Q: What does HSE06 give for In on Ta's site in B-Ta2O5 [C2/c] (remark: further charges may be stable)?
A: The FWHM at 300 K of the luminescence from electron capture by a centre of charge -1 is 0.78 eV.

Task: estimate the r2SCAN with HSE06 band edges result for C on N's site in Ca3N2 [R-3c].
Answer: free-to-bound emission linewidth at 300 K (hole capture in charge state -1) 0.39 eV

Q: What does HSE06 give for interstitial N in 2H-WS2 [P63/mmc]?
A: The FWHM at 300 K of the luminescence from electron capture by a centre of charge 0 is 0.20 eV.

Q: What does r2SCAN with HSE06 band edges give for Sc vacancy in YScO2(O2) [Cm] (remark: further charges may be stable)?
A: The FWHM at 300 K of the luminescence from electron capture by a centre of charge -2 is 0.80 eV.

Q: What does r2SCAN with HSE06 band edges give for a Ta substitutional on Hf (TaHf) in orthorhombic-I HfO2?
A: The free-to-bound emission linewidth at 300 K (hole capture in charge state 0) is 0.63 eV.

Task: estimate the r2SCAN with HSE06 band edges result for a native Ti interstitial (Ti_i) in Mg6TiO8 [Fm-3m, no. 225].
Answer: free-to-bound emission linewidth at 300 K (hole capture in charge state +3) 0.96 eV

Q: What does r2SCAN with HSE06 band edges give for a Zr substitutional on In (ZrIn) in CaIn2F8 [C2/m, no. 12] (remark: further charges may be stable)?
A: The free-to-bound emission linewidth at 300 K (hole capture in charge state 0) is 0.90 eV.

Q: What does HSE06 give for a Ba substitutional on Ga (BaGa) in GaN (remark: further charges may be stable)?
A: The FWHM at 300 K of the luminescence from electron capture by a centre of charge 0 is 0.50 eV.

Q: What does r2SCAN with HSE06 band edges give for N on O's site in Li2W2O7 [P-1] (site 2i at 0.05 0.11 0.63)?
A: The FWHM at 300 K of the luminescence from electron capture by a centre of charge 0 is 0.71 eV.

Q: What does r2SCAN with HSE06 band edges give for a Li substitutional on Mg (LiMg) in MgGa2SiN4 [I-42m, no. 121] (remark: further charges may be stable)?
A: The FWHM at 300 K of the luminescence from electron capture by a centre of charge 0 is 0.58 eV.

Task: estimate the r2SCAN with HSE06 band edges result for a Ca-site vacancy (VCa) in NaCaSiO3(OH) [P21, no. 4].
Answer: FWHM at 300 K of the luminescence from electron capture by a centre of charge -1 0.83 eV

Task: estimate the r2SCAN with HSE06 band edges result for Li on Sr's site in SrSc2O4 [Pnma].
Answer: FWHM at 300 K of the luminescence from electron capture by a centre of charge 0 0.64 eV

Task: estimate the r2SCAN with HSE06 band edges result for a Zr substitutional on La (ZrLa) in H-type La2Si2O7 (atomic position 2i: 0.24, 0.72, 0.35) (remark: further charges may be stable).
Answer: free-to-bound emission linewidth at 300 K (hole capture in charge state 0) 0.73 eV

Task: estimate the r2SCAN with HSE06 band edges result for a Mg substitutional on Sc (MgSc) in SrSc2F8 [C2/m, no. 12].
Answer: FWHM at 300 K of the luminescence from electron capture by a centre of charge 0 0.93 eV

Q: What does r2SCAN with HSE06 band edges give for a Fe substitutional on Cu (FeCu) in Cu2WO4 [P-1, no. 2] (atomic position 2i: 0.22, 0.7, 0.4)?
A: The free-to-bound emission linewidth at 300 K (hole capture in charge state 0) is 0.33 eV.

Q: What does r2SCAN with HSE06 band edges give for an O-site vacancy (VO) in K3(CO3)F [R-3c, no. 167] (remark: further charges may be stable)?
A: The FWHM at 300 K of the luminescence from electron capture by a centre of charge +1 is 0.96 eV.

Q: What does r2SCAN with HSE06 band edges give for a Li substitutional on Mg (LiMg) in AgMgAsO4 [I-4, no. 82] (remark: further charges may be stable)?
A: The FWHM at 300 K of the luminescence from electron capture by a centre of charge 0 is 0.62 eV.

Q: What does r2SCAN with HSE06 band edges give for a N-site vacancy (VN) in Th3P4-type Zr3N4 (remark: further charges may be stable)?
A: The FWHM at 300 K of the luminescence from electron capture by a centre of charge +3 is 0.41 eV.

Q: What does r2SCAN with HSE06 band edges give for Si vacancy in Cd3SiO5 [P4/nmm] (remark: further charges may be stable)?
A: The free-to-bound emission linewidth at 300 K (hole capture in charge state +1) is 0.62 eV.

Task: estimate the r2SCAN+rVV10 with HSE06 band edges result for a Li substitutional on Mg (LiMg) in Mg2CdSe3 [Cc, no. 9] (crystallographic site 4a located at 0, 0.08, 0).
Answer: FWHM at 300 K of the luminescence from electron capture by a centre of charge 0 0.45 eV

Task: estimate the r2SCAN with HSE06 band edges result for a Nb substitutional on Ti (NbTi) in ilmenite-type MgTiO3.
Answer: free-to-bound emission linewidth at 300 K (hole capture in charge state 0) 0.66 eV

Q: What does r2SCAN with HSE06 band edges give for a S-site vacancy (VS) in SrMg2S3 [P-3m1, no. 164] (1b site (0, 0, 0.5)) (remark: further charges may be stable)?
A: The free-to-bound emission linewidth at 300 K (hole capture in charge state +1) is 0.50 eV.

Task: estimate the r2SCAN with HSE06 band edges result for a F substitutional on O (FO) in magnesite (MgCO3) [R-3c, no. 167].
Answer: free-to-bound emission linewidth at 300 K (hole capture in charge state 0) 1.10 eV

Q: What does r2SCAN+rVV10 with HSE06 band edges give for N on S's site in Sr4Se3S [R-3m]?
A: The FWHM at 300 K of the luminescence from electron capture by a centre of charge 0 is 0.43 eV.

Q: What does r2SCAN+rVV10 with HSE06 band edges give for a N substitutional on S (NS) in Sr3TeS2 [Immm, no. 71]?
A: The FWHM at 300 K of the luminescence from electron capture by a centre of charge 0 is 0.48 eV.